DFT results

| compound | symmetry | measured | method | remark | result |
|---|---|---|---|---|---|
| KIrS2 | R-3m | - | r2SCAN meta-GGA | - | distance to the convex hull 0.0 meV atom⁻¹; E_coh 4.35 eV/atom; crystal density 6.14 g cm⁻³; DFT+SOC formation energy -0.878 eV/atom |
| K2Sn(OH)6 | R-3 | density = 3.197 g/cm³ (298 K) | r2SCAN meta-GGA | - | distance to the convex hull 0.0 meV atom⁻¹; E_coh 3.85 eV/atom; crystal density 3.18 g cm⁻³; DFT+SOC formation energy -1.450 eV/atom |
| K7Fe4Te8 | Cc | - | r²SCAN+rVV10 | - | distance to the convex hull 0.0 meV atom⁻¹; E_coh 3.24 eV/atom; crystal density 3.96 g cm⁻³; DFT+SOC formation energy -0.801 eV/atom |
| Tl5AsS4Cl2 | Amm2 | - | r²SCAN+rVV10 | - | distance to the convex hull 42 meV atom⁻¹; E_coh 3.09 eV/atom; crystal density 6.17 g cm⁻³; DFT+SOC formation energy -0.547 eV/atom |
| CaHgCl2 | R-3m | - | r²SCAN+rVV10 | - | distance to the convex hull 118 meV atom⁻¹; E_coh 3.38 eV/atom; crystal density 4.20 g cm⁻³; DFT+SOC formation energy -1.965 eV/atom |
| Ga3ZrCl7 | Cm | - | r²SCAN+rVV10 | - | distance to the convex hull 86 meV atom⁻¹; E_coh 3.62 eV/atom; crystal density 3.08 g cm⁻³ |
| Pr2SiO4Te | Pbcm | Pr2SiO4Te (α, orthorhombic): density = 6.449 g/cm³ (single crystal, calculated from X-ray cell) | r2SCAN meta-GGA | 4f levels left out | distance to the convex hull 0.0 meV atom⁻¹; crystal density 6.34 g cm⁻³; DFT+SOC formation energy -3.145 eV/atom |
| K2PtS15 | Cc | - | r²SCAN+rVV10 | - | distance to the convex hull 15 meV atom⁻¹; E_coh 3.35 eV/atom; crystal density 2.80 g cm⁻³; DFT+SOC formation energy -0.339 eV/atom |
| Li2NpSnBr8 | P-1 | - | r²SCAN+U | - | distance to the convex hull 66 meV atom⁻¹; crystal density 4.26 g cm⁻³ |
| K3HoSi3O9 | Pmn21 | - | r2SCAN meta-GGA | 4f levels left out | distance to the convex hull 7 meV atom⁻¹; crystal density 3.29 g cm⁻³ |
| CuGa3P2Se2 | P-4m2 | - | r2SCAN meta-GGA | - | distance to the convex hull 8 meV atom⁻¹; E_coh 3.57 eV/atom; crystal density 4.87 g cm⁻³ |
| RbRhTeO6 | P312 | - | r2SCAN meta-GGA | - | distance to the convex hull 50 meV atom⁻¹; E_coh 3.95 eV/atom; crystal density 4.59 g cm⁻³; DFT+SOC formation energy -1.109 eV/atom |